When Sn4S5 (space group I4/m, no. 87) is calculated with r2SCAN+rVV10, the unit-cell volume is 432.7 Å³ and the number of formula units Z is 2.

We ran PBE0 on cubic perovskite ZrCaO3 and found that its unit-cell volume is 69.05 Å³ and its number of atoms in the cell is 5.

We ran DFT (r2SCAN) on Ni9LuCa2 (space group R-3m, no. 166) and found that its unit-cell volume (hexagonal axes, 36 atoms) is 501.5 Å³.

We ran MACE-MPA-0 (machine-learned potential) on La2CaAl (space group P4/mmm) and found that its unit-cell volume is 137.1 Å³, its number of formula units Z is 1 and its volume per atom is 34.27 Å³.